Q: What does DFT (r2SCAN) give for Si replacing Al next to C replacing O (Si$_{Al}$–C$_{O}$) in sapphire (Al$_2$O$_3$) (remark: the host may rearrange around C_O–Si_Al(+7); C_O–Si_Al(+7) may not be converged; C_O(+6) may not be converged)?
A: The binding energy of the complex (positive if bound) for C$_{O}^{6+}$ + Si$_{Al}^{+}$ ⇌ (C$_{O}$-Si$_{Al}$)$^{7+}$ is -2.01 eV.

Q: What does DFT (r2SCAN) give for HfPdCuZn [#216]?
A: The Hf 5d PDOS per atom integrated over occupied states is 3.3, the Hf 5d-band center vs. E$_F$ (occupied states) is -2.66 eV, the Pd 4d PDOS per atom integrated over occupied states is 9.2, the Pd 4d-band center vs. E$_F$ (occupied states) is -3.83 eV, the Cu 3d PDOS per atom integrated over occupied states is 9.7 and the Cu 3d-band center vs. E$_F$ (occupied states) is -3.43 eV.

Task: estimate the r²SCAN+rVV10 result for the (110) surface of Ga2SiTe [I-42d].
Answer: surface formation energy 0.81 J m-2

Task: estimate the DFT (r2SCAN) result for Rb$_2$PbO$_3$ [#36].
Answer: computed E$_g$^dir (with SOC) 1.90 eV